Simulation summary

Compound; Symmetry; Case; Theory; Remark; Energy relative to the parallel start [meV per Fe atom]
tetragonal Fe-Bi compound FeBi2; I4/mcm; ↑↓↑↓ spin order; DFT-PBEsol; doubtful; 208.6
Ruddlesden-Popper Sr2FeO4; -; ↑↑↓↓; OFR2; doubtful; 75.11